{"formula": "In3AgP2Te2", "sg": "P-4m2, No. 115", "xc": "the RPA on the bulk modulus (on r2SCAN's orbitals)", "bulk modulus by the RPA [GPa]": 58.3}
{"formula": "Y2PdSn", "sg": "Fm-3m", "xc": "the RPA on the bulk modulus (on r2SCAN's orbitals)", "bulk modulus by the RPA [GPa]": 87.8}